{"compound": "GdGeSbO6", "space_group": "P312, trigonal", "method": "r²SCAN", "volume of the conventional unit cell (9 atoms) [Å³]": 111.9}